Computed values

PBEsol run on SnPbC3Si3 (Pm) finished: mean distance from C to its 4 nearest neighbours = 2.085 Å